We ran DFT-PBEsol on HfRePtSe$_{6}$ (#156) (keeping the HfZrPtSe$_{6}$ lattice) and found that its net magnetic moment is 0.10 μB per atom.

When YScF$_{6}$ (#166) is calculated with DFT-r2SCAN, the net magnetic moment is 0.00 μB per atom.

We ran DFT-r2SCAN on NiRh$_{3}$Ir (#2) and found that its net magnetic moment is 0.30 μB per atom.

We ran DFT-HSE06 on Hf$_{3}$SnO$_{8}$ (#2) and found that its net magnetic moment is 0.00 μB per atom.

When LuYIr8B8 (P-4m2) is calculated with DFT-r2SCAN, the net magnetic moment is 0.00 μB per atom.

We ran r2SCAN+U on K$_{4}$Na$_{2}$Fe(HF$_{2}$)$_{3}$F$_{6}$ (#3) and found that its net magnetic moment is 0.23 μB per atom.

When RbPuCl$_{6}$ (#163) is calculated with r2SCAN+rVV10, the net magnetic moment is 0.00 μB per atom.

We ran DFT-r2SCAN on VIrPtZn (#99) and found that its net magnetic moment is 0.00 μB per atom.

We ran DFT-r2SCAN on AgCuRhO4 (Imma) and found that its net magnetic moment is 0.14 μB per atom.

When Sr$_{3}$RuO$_{6}$ (#1) is calculated with DFT-r2SCAN, the net magnetic moment is 0.07 μB per atom.

When NiGeO$_{3}$ (#51) is calculated with r2SCAN+U, the net magnetic moment is 0.00 μB per atom.

We ran DFT-r2SCAN on Nb$_{3}$W (#225) and found that its net magnetic moment is 0.00 μB per atom.

When alpha-Ce$_{3}$Al is calculated with DFT-r2SCAN, the net magnetic moment is 0.00 μB per atom.

When Ca$_{3}$SnV$_{4}$(PO$_{4}$)$_{8}$ (#8) is calculated with r2SCAN+U, the net magnetic moment is 0.00 μB per atom.

When Be2GeSiN4 (Pc) is calculated with DFT-HSE06, the net magnetic moment is 0.00 μB per atom.

When KNa2NiO2 (P21/c) is calculated with DFT-r2SCAN, the net magnetic moment is 0.00 μB per atom.